DFT results

Task: estimate the r²SCAN result for TiMn2B4 (Immm).
Answer: E above hull 31 meV per atom, cohesive energy per atom 5.84 eV per atom, electronic DOS g(E_F) 0.26 per eV per atom, band-structure Sommerfeld coefficient γ_band 4.34 mJ/(mol K²) and crystallographic density D_x 5.61 g cm⁻³

Q: What does r²SCAN give for LaYGe (I4/mmm, No. 139)?
A: The E above hull is 36 meV per atom, the cohesive energy per atom is 4.74 eV per atom, the electronic DOS g(E_F) is 0.60 per eV per atom, the band-structure Sommerfeld coefficient γ_band is 4.26 mJ/(mol K²) and the crystallographic density D_x is 5.79 g cm⁻³.

Q: What does r²SCAN give for Ba2Pd4InGa3 (P-4m2, No. 115)?
A: The E above hull is 55 meV per atom, the cohesive energy per atom is 3.83 eV per atom, the electronic DOS g(E_F) is 0.54 per eV per atom, the band-structure Sommerfeld coefficient γ_band is 12.7 mJ/(mol K²) and the crystallographic density D_x is 7.72 g cm⁻³.

Q: What does r²SCAN give for Zr2NiSi2 (C2/m, No. 12)?
A: The E above hull is 0.0 meV per atom, the cohesive energy per atom is 6.04 eV per atom, the electronic DOS g(E_F) is 0.63 per eV per atom, the band-structure Sommerfeld coefficient γ_band is 7.40 mJ/(mol K²) and the crystallographic density D_x is 6.17 g cm⁻³.

Q: What does r²SCAN give for ZrTi3C2S2 (P3m1, No. 156)?
A: The E above hull is 27 meV per atom, the cohesive energy per atom is 6.54 eV per atom, the electronic DOS g(E_F) is 0.21 per eV per atom, the band-structure Sommerfeld coefficient γ_band is 3.92 mJ/(mol K²) and the crystallographic density D_x is 5.07 g cm⁻³.

Q: What does r²SCAN give for Zr3NiIrAuZn3 (P-6, No. 174)?
A: The E above hull is 3 meV per atom, the cohesive energy per atom is 4.67 eV per atom, the electronic DOS g(E_F) is 0.53 per eV per atom, the band-structure Sommerfeld coefficient γ_band is 11.16 mJ/(mol K²), the crystallographic density D_x is 10.03 g cm⁻³ and the spin-orbit-corrected formation energy per atom is -0.604 eV per atom.

Task: estimate the r²SCAN result for CrPd12Cu6 (R-3).
Answer: E above hull 27 meV per atom, cohesive energy per atom 4.09 eV per atom, electronic DOS g(E_F) 1.03 per eV per atom, band-structure Sommerfeld coefficient γ_band 46.0 mJ/(mol K²) and crystallographic density D_x 10.75 g cm⁻³

Task: estimate the r²SCAN result for LaCu2Ga (P6_3/mmc, No. 194).
Answer: E above hull 47 meV per atom, cohesive energy per atom 3.99 eV per atom, electronic DOS g(E_F) 0.76 per eV per atom, band-structure Sommerfeld coefficient γ_band 7.20 mJ/(mol K²) and crystallographic density D_x 7.14 g cm⁻³

Q: What does r²SCAN give for La6CoIr2 (P2_1/c, No. 14)?
A: The E above hull is 56 meV per atom, the cohesive energy per atom is 5.16 eV per atom, the electronic DOS g(E_F) is 1.04 per eV per atom, the band-structure Sommerfeld coefficient γ_band is 22.05 mJ/(mol K²), the crystallographic density D_x is 7.84 g cm⁻³ and the spin-orbit-corrected formation energy per atom is -0.417 eV per atom.

Q: What does r²SCAN give for PtCu (P4/mmm, No. 123)?
A: The E above hull is 31 meV per atom, the cohesive energy per atom is 4.94 eV per atom, the electronic DOS g(E_F) is 0.79 per eV per atom, the band-structure Sommerfeld coefficient γ_band is 3.74 mJ/(mol K²), the crystallographic density D_x is 15.93 g cm⁻³ and the spin-orbit-corrected formation energy per atom is -0.140 eV per atom.
As measured, PtCu (Fm-3m) has a Sommerfeld coefficient of 1.65 mJ/(mol K²) (disordered). As measured, PtCu (rhombohedral mineral, R-3m) has a density of 15.63 g/cm³ (calculated from X-ray cell).

Q: What does r²SCAN give for Sc5Zr2 (C2/c, No. 15)?
A: The E above hull is 15 meV per atom, the cohesive energy per atom is 4.49 eV per atom, the electronic DOS g(E_F) is 0.95 per eV per atom, the band-structure Sommerfeld coefficient γ_band is 15.75 mJ/(mol K²) and the crystallographic density D_x is 3.97 g cm⁻³.

Task: estimate the r²SCAN result for Ba2Cu2Sn (C2/c, No. 15).
Answer: E above hull 169 meV per atom, cohesive energy per atom 3.32 eV per atom, electronic DOS g(E_F) 0.09 per eV per atom, band-structure Sommerfeld coefficient γ_band 1.10 mJ/(mol K²), crystallographic density D_x 6.20 g cm⁻³ and spin-orbit-corrected formation energy per atom -0.293 eV per atom

Q: What does r²SCAN give for BiO2 (I4_1/amd, No. 141)?
A: The E above hull is 124 meV per atom, the cohesive energy per atom is 3.63 eV per atom, the electronic DOS g(E_F) is 0.23 per eV per atom, the band-structure Sommerfeld coefficient γ_band is 0.64 ×10⁻⁴ k_B/K per atom, the crystallographic density D_x is 7.63 g cm⁻³ and the spin-orbit-corrected formation energy per atom is -0.813 eV per atom.

Q: What does r²SCAN give for InMo4O6 (P4/mbm)?
A: The E above hull is 0.0 meV per atom, the cohesive energy per atom is 5.55 eV per atom, the electronic DOS g(E_F) is 0.36 per eV per atom, the band-structure Sommerfeld coefficient γ_band is 9.2 mJ/(mol K²) and the crystallographic density D_x is 7.35 g cm⁻³.

Task: estimate the r²SCAN result for BaPdGa3 (I4mm).
Answer: E above hull 24 meV per atom, cohesive energy per atom 3.53 eV per atom, electronic DOS g(E_F) 0.43 per eV per atom, band-structure Sommerfeld coefficient γ_band 5.00 mJ/(mol K²) and crystallographic density D_x 6.86 g cm⁻³

Q: What does r²SCAN give for FePt9In2 (P4/mmm)?
A: The E above hull is 0.0 meV per atom, the cohesive energy per atom is 5.44 eV per atom, the electronic DOS g(E_F) is 0.65 per eV per atom, the band-structure Sommerfeld coefficient γ_band is 18.2 mJ/(mol K²), the crystallographic density D_x is 18.01 g cm⁻³ and the spin-orbit-corrected formation energy per atom is -0.359 eV per atom.

Q: What does r²SCAN give for Ni3RhSe4 (P-43m, No. 215)?
A: The E above hull is 103 meV per atom, the cohesive energy per atom is 3.97 eV per atom, the electronic DOS g(E_F) is 0.75 per eV per atom, the band-structure Sommerfeld coefficient γ_band is 14.08 mJ/(mol K²) and the crystallographic density D_x is 6.81 g cm⁻³.

Q: What does r²SCAN give for HfPdAl (P-62m, No. 189)?
A: The E above hull is 0.0 meV per atom, the cohesive energy per atom is 5.45 eV per atom, the electronic DOS g(E_F) is 0.25 per eV per atom, the band-structure Sommerfeld coefficient γ_band is 1.80 mJ/(mol K²), the crystallographic density D_x is 9.97 g cm⁻³ and the spin-orbit-corrected formation energy per atom is -0.766 eV per atom.

Q: What does r²SCAN give for Sc2Ru3Sn (P-3m1, No. 164)?
A: The E above hull is 0.0 meV per atom, the cohesive energy per atom is 5.59 eV per atom, the electronic DOS g(E_F) is 0.67 per eV per atom, the band-structure Sommerfeld coefficient γ_band is 9.42 mJ/(mol K²), the crystallographic density D_x is 8.73 g cm⁻³ and the spin-orbit-corrected formation energy per atom is -0.552 eV per atom.

Task: estimate the r²SCAN result for YbAuCd (Pnma, No. 62).
Answer: E above hull 0.0 meV per atom, cohesive energy per atom 2.88 eV per atom, electronic DOS g(E_F) 0.72 per eV per atom, band-structure Sommerfeld coefficient γ_band 5.07 mJ/(mol K²), crystallographic density D_x 11.69 g cm⁻³ and spin-orbit-corrected formation energy per atom -0.733 eV per atom

Task: estimate the r²SCAN result for Ba2In7Sn (P-4m2, No. 115).
Answer: E above hull 7 meV per atom, cohesive energy per atom 2.91 eV per atom, electronic DOS g(E_F) 0.27 per eV per atom, band-structure Sommerfeld coefficient γ_band 6.4 mJ/(mol K²), crystallographic density D_x 6.46 g cm⁻³ and spin-orbit-corrected formation energy per atom -0.499 eV per atom

Task: estimate the r²SCAN result for ZrNi2Pt (Cmcm, No. 63).
Answer: E above hull 0.0 meV per atom, cohesive energy per atom 5.88 eV per atom, electronic DOS g(E_F) 0.27 per eV per atom, band-structure Sommerfeld coefficient γ_band 2.56 mJ/(mol K²), crystallographic density D_x 11.93 g cm⁻³ and spin-orbit-corrected formation energy per atom -0.702 eV per atom

Q: What does r²SCAN give for Ca2ZrIr4Ga3 (P-4m2, No. 115)?
A: The E above hull is 59 meV per atom, the cohesive energy per atom is 5.39 eV per atom, the electronic DOS g(E_F) is 0.55 per eV per atom, the band-structure Sommerfeld coefficient γ_band is 12.9 mJ/(mol K²), the crystallographic density D_x is 10.03 g cm⁻³ and the spin-orbit-corrected formation energy per atom is -0.684 eV per atom.

Q: What does r²SCAN give for ordered Hf0.25Zr0.75N (R-3m, No. 166)?
A: The E above hull is 33 meV per atom, the cohesive energy per atom is 7.25 eV per atom, the electronic DOS g(E_F) is 0.30 per eV per atom, the band-structure Sommerfeld coefficient γ_band is 1.44 mJ/(mol K²), the crystallographic density D_x is 8.83 g cm⁻³ and the spin-orbit-corrected formation energy per atom is -1.927 eV per atom.